DFT results

Ge3 Ta5 (I4/mcm) by r²SCAN -> free-carrier plasma frequency 4.0 eV, root-mean-square Fermi velocity 0.52 ×10⁶ m/s, Fermi-level density of states g(E$_{F}$) summed over spin 0.37 per eV per atom, electron-phonon coupling strength 0.46, transport electron-phonon coupling constant 0.45, λ$_{tr}$-weighted median phonon energy 14 meV
Nb3 Ti1 V8 (P3m1) by r²SCAN -> free-carrier plasma frequency 2.4 eV, root-mean-square Fermi velocity 0.17 ×10⁶ m/s, Fermi-level density of states g(E$_{F}$) summed over spin 1.19 per eV per atom, electron-phonon coupling strength 0.66, transport electron-phonon coupling constant 0.68, λ$_{tr}$-weighted median phonon energy 22 meV
Ag1 Cu4 Ho1 (F$\bar{4}$3m) by r²SCAN -> free-carrier plasma frequency 3.5 eV, root-mean-square Fermi velocity 0.34 ×10⁶ m/s, Fermi-level density of states g(E$_{F}$) summed over spin 0.59 per eV per atom, electron-phonon coupling strength 0.32, transport electron-phonon coupling constant 0.33, λ$_{tr}$-weighted median phonon energy 15 meV
Mn3AuN (Pm-3m) by PBEsol -> spin-resolved plasma frequency (majority channel) 3.0 eV, majority-spin density of states at the Fermi level 0.27 per eV per atom, majority-spin electron–phonon coupling constant λ 0.60, majority-spin transport electron-phonon coupling constant 0.57, ħω_p (minority spin) 2.1 eV, spin-resolved e-ph coupling parameter λ (minority spin) 0.29
Ge1 Pt2 (I4/mmm) by PBEsol+SOC -> free-carrier plasma frequency 6.6 eV, root-mean-square Fermi velocity 1.00 ×10⁶ m/s, Fermi-level density of states g(E$_{F}$) summed over spin 0.27 per eV per atom, electron-phonon coupling strength 0.29, transport electron-phonon coupling constant 0.29, λ$_{tr}$-weighted median phonon energy 8.0 meV
Ag3 Sn1 (I4/mmm) by PBEsol+SOC -> free-carrier plasma frequency 6.9 eV, root-mean-square Fermi velocity 1.00 ×10⁶ m/s, Fermi-level density of states g(E$_{F}$) summed over spin 0.33 per eV per atom, electron-phonon coupling strength 0.37, transport electron-phonon coupling constant 0.39, λ$_{tr}$-weighted median phonon energy 9.4 meV
Ba4RhAgZn2 (P-6m2) by r²SCAN -> free-carrier plasma frequency 2.3 eV, root-mean-square Fermi velocity 0.38 ×10⁶ m/s, Fermi-level density of states g(E$_{F}$) summed over spin 0.56 per eV per atom, electron-phonon coupling strength 0.26, transport electron-phonon coupling constant 0.29, λ$_{tr}$-weighted median phonon energy 7.5 meV
Au2 La1 Si2 (I4/mmm) by r²SCAN -> plasma energy ħω_p along a 4.9 eV, Drude plasma energy ħω_p in the c direction 4.9 eV
vulcanite CuTe (Pmmn) by PBEsol+SOC -> plasma energy ħω_p along a 7.6 eV, plasma frequency along the b axis 4.6 eV, Drude plasma energy ħω_p in the c direction 1.4 eV
Y3MgRh3Zn2 (Amm2) by r²SCAN -> plasma energy ħω_p along a 3.9 eV, plasma frequency along the b axis 3.4 eV, Drude plasma energy ħω_p in the c direction 3.6 eV
Cu4 Dy3 Ge4 (Immm) by r²SCAN -> free-carrier plasma frequency 3.2 eV, root-mean-square Fermi velocity 0.63 ×10⁶ m/s, Fermi-level density of states g(E$_{F}$) summed over spin 0.18 per eV per atom, electron-phonon coupling strength 0.18, transport electron-phonon coupling constant 0.18, λ$_{tr}$-weighted median phonon energy 14 meV
Hf2GaSb3 (P-4m2) by PBEsol+SOC -> free-carrier plasma frequency 3.8 eV, root-mean-square Fermi velocity 0.55 ×10⁶ m/s, Fermi-level density of states g(E$_{F}$) summed over spin 0.40 per eV per atom, electron-phonon coupling strength 0.42, transport electron-phonon coupling constant 0.43, λ$_{tr}$-weighted median phonon energy 14 meV